Computed values

[DFT-r2SCAN] Ba2AuGa2 in C2/c: energy above hull (E_hull) = 91 meV atom⁻¹, cohesive energy (E_coh) = 3.21 eV per atom, D(EF) = 0.44 per eV per atom, Sommerfeld constant without mass enhancement = 5.20 mJ/(mol K²), density ρ = 7.00 g/cm³, formation energy with SOC = -0.577 eV per atom
[DFT-r2SCAN] Ni2CoGe in P4/mmm: energy above hull (E_hull) = 69 meV atom⁻¹, cohesive energy (E_coh) = 4.60 eV per atom, D(EF) = 0.40 per eV per atom, Sommerfeld constant without mass enhancement = 3.76 mJ/(mol K²), density ρ = 9.17 g/cm³